DFT results

the Co-Pd-Ag compound CoPd4Ag (P4/mmm) was studied in r2SCAN, where its mean Bader charge (Co) equals 0.51 e, its mean Bader charge (Pd) equals -0.16 e and its mean Bader charge (Ag) equals 0.13 e.

Within r2SCAN, the Ta-Nb-Mo compound Ta6Nb3Mo (P21/m) is found to have a mean Bader charge (Ta) of 0.04 e, a mean Bader charge (Nb) of 0.13 e and a mean Bader charge (Mo) of -0.65 e.

Within r2SCAN, the Pd-Au compound PdAu3 (I4/mmm) is found to have a mean Bader charge (Pd) of 0.09 e and a mean Bader charge (Au) of -0.03 e.

GaGeBr5 (Cc) was studied in r2SCAN+rVV10, where its mean Bader charge (Ga) equals 1.40 e, its mean Bader charge (Ge) equals 1.01 e and its mean Bader charge (Br) equals -0.48 e.

Within r2SCAN, Fe2Co3Ga (P-3m1) is found to have a mean Bader charge (Fe) of 0.31 e, a mean Bader charge (Co) of -0.28 e and a mean Bader charge (Ga) of 0.20 e.

Within r2SCAN, the Au-In-Sn compound Au14InSn (P4/mmm) is found to have a mean Bader charge (Au) of -0.13 e, a mean Bader charge (In) of 0.94 e and a mean Bader charge (Sn) of 0.86 e.

CoGaWO6 (P42nm) was studied in r2SCAN+U, where its mean Bader charge (Co) equals 1.60 e, its mean Bader charge (Ga) equals 2.06 e, its mean Bader charge (W) equals 3.25 e and its mean Bader charge (O) equals -1.15 e.

the Ba-Cu-In compound BaCu2In3 (P6/mmm) was studied in r2SCAN, where its mean Bader charge (Ba) equals 1.19 e, its mean Bader charge (Cu) equals -0.34 e and its mean Bader charge (In) equals -0.17 e.